PtGe2 (Pnnm) by r2SCAN meta-GGA => min. mode Gruneisen parameter at Γ (wavenumbers over 50 cm⁻¹) -0.09, Grüneisen parameter γ of the highest Γ-point mode 1.92, pressure coefficient dν/dP of the highest optical mode at Γ 4.09 cm⁻¹ per GPa, highest Γ-point phonon frequency without LO–TO splitting 251 cm⁻¹, dω/dP of the highest Raman-active mode 4.09 cm⁻¹ per GPa, bulk modulus from hydrostatic compression 118 GPa